We ran r2SCAN+D3(BJ)-ATM on YIn4P5 [I-4m2] and found that its conventional cell volume (20 atoms) is 531.4 Å³. We ran SevenNet-l3i5 (machine-learned potential) on VNbN2 [P4/mmm] and found that its conventional cell volume is 40.25 Å³ and its number of formula units Z is 1. We ran CHGNet 0.3.0 (machine-learned potential) on InAl3NAs3 [Cm] and found that its conventional cell volume is 340.7 Å³, its number of atoms in the cell is 16 and its volume per atom is 21.29 Å³. When ZrTa3Ge2 [Fmm2] is calculated with r2SCAN+SOC, the conventional cell volume is 418.2 Å³ and the number of formula units Z is 4. When Sr2Mn2Sb2O [P6_3/mmc] is calculated with r2SCAN+rVV10, the conventional cell volume (Z = 2) is 345.4 Å³. When Ni2AlAs [Pmn2_1] is calculated with MACE-MPA-0 (machine-learned potential), the conventional cell volume (Z = 2) is 108.3 Å³. We ran DFT (r2SCAN) on KBaCuH4 [P21/m] and found that its conventional cell volume (14 atoms) is 257.0 Å³ and its volume per atom is 18.36 Å³. When Sc5ZrN4 [F222] is calculated with r2SCAN+rVV10, the conventional cell volume is 1122 Å³, the number of atoms in the cell is 80 and the volume per atom is 14.02 Å³.